r2SCAN gives NaNdO2 (I41/amd) a principal EFG component Vzz at the Na site of 2.20 ×10²¹ V/m², a Na-site field-gradient asymmetry parameter of 0.00, a Na quadrupolar coupling constant CQ (absolute value) of 5.52 MHz, a max. NQR freq. (Na) of 2.76 MHz, a principal EFG component Vzz at the O site of -1.64 ×10²¹ V/m² and an O-site field-gradient asymmetry parameter of 0.79. r2SCAN predicts that Ca4Ag2ZnIn (R-3m) has a principal EFG component Vzz at the Ag site of -0.35 ×10²¹ V/m², an Ag-site field-gradient asymmetry parameter of 0.00, a principal EFG component Vzz at the Zn site of -0.17 ×10²¹ V/m², a Zn-site field-gradient asymmetry parameter of 0.00, a Zn quadrupolar coupling constant CQ (absolute value) of 0.506 MHz and a max. NQR freq. (Zn) of 0.152 MHz.